{"formula": "Sr3Cu4Sn4", "sg": "I-43m", "xc": "DFT-r2SCAN", "unscreened plasma energy of free electrons [eV]": 3.63, "lowest plasmon [eV]": 12.32, "plasmonic quality −ε1/ε2 at 633 nm": 0.27, "sunlight absorbed by an opaque piece [%]": 40, "daylight through a 10 nm film [%]": 31, "mean interband ε2 from 800 to 2500 nm": 33}